Computed values

monoclinic Mo₂ReS₆ [Cm]
functional: r2SCAN+rVV10
volume of the conventional unit cell: 323.6 Å³
number of atoms in the cell: 18

Ba2La2As3 [I213]
functional: r2SCAN
cell volume V (Z = 4): 873.6 Å³

γ′-Co₄N
functional: r2SCAN
cell volume: 50.85 Å³
number of atoms in the cell: 5

LiGd2RuO6 [P21/c]
functional: r2SCAN
volume of the conventional unit cell (20 atoms): 230.6 Å³

tetragonal Sr₂ScTaO₆ [I4/m]
functional: r2SCAN
volume of the conventional unit cell (Z = 2): 261.9 Å³
volume per atom: 13.09 Å³

Rb2AuBr7 [I4/mmm]
functional: HSE06
unit-cell volume (Z = 2): 763.6 Å³

Co6CuPd [Pmm2]
functional: PET-OMat-S (machine-learned potential)
volume of the conventional unit cell: 92.85 Å³
number of atoms in the cell: 8

tetragonal Ta₃WMo₂ [P4/mmm]
functional: r2SCAN+SOC
volume of the conventional unit cell: 100.1 Å³
number of atoms in the cell: 6

SrHg [Pm-3m]
functional: PBE
unit cell volume: 64.94 Å³
number of formula units Z: 1

monoclinic Hf₃SSe₃Te₂ [Cm]
functional: PBE+D3(BJ)
volume of the conventional unit cell: 458.7 Å³
number of atoms in the cell: 18
volume per atom: 25.48 Å³

trigonal BaLuO₆I [P312]
functional: r2SCAN
unit cell volume: 148.6 Å³
number of atoms in the cell: 9

orthorhombic Cs₄F₃Br [Pmmm]
functional: HSE06
cell volume V: 272.2 Å³
number of formula units Z: 1

monoclinic Cs₃Na₂Ni₂F₁₂ [Cm]
functional: r2SCAN+U
cell volume V (Z = 2): 632.3 Å³
volume per atom: 16.64 Å³

tetragonal BaLa₂Ga₃ [P4/mmm]
functional: MACE-MPA-0 (machine-learned potential)
cell volume V (Z = 1): 172.9 Å³

Sr3In7Sn4 [Immm]
functional: r2SCAN+rVV10
unit cell volume (28 atoms): 807.8 Å³

cubic Mn₃NiN [Pm3̄m]
functional: PBEsol
unit cell volume: 51.97 Å³
number of formula units Z: 1

orthorhombic ordered Ba₀.₅Sr₀.₅ZrO₃ [Imm2]
functional: LDA
unit-cell volume (20 atoms): 277.0 Å³

Zn2VO4 [Imma]
functional: r2SCAN
conventional cell volume: 295.1 Å³
number of atoms in the cell: 28

monoclinic Na₂H₂S₃O₁₀F₂ [C2]
functional: r2SCAN+rVV10
unit cell volume: 545.3 Å³
number of formula units Z: 2

trigonal AgAlS₂ [P3m1]
functional: TPSS
cell volume V (Z = 1): 73.83 Å³

trigonal Zn₂PBr [P3m1]
functional: PBE+D3(BJ)
unit cell volume: 93.43 Å³
number of atoms in the cell: 4

monoclinic Ag₂HgGeTe₃S [Cm]
functional: r2SCAN+rVV10
conventional cell volume (Z = 2): 463.4 Å³

SrTiO3 [P63/mmc]
functional: rigid-ion Morse (force field)
cell volume V: 377.3 Å³
number of formula units Z: 6

tetragonal CdZnTe₂ [I4̄2d]
functional: r2SCAN+rVV10
cell volume: 502.6 Å³
number of formula units Z: 4
volume per atom: 31.41 Å³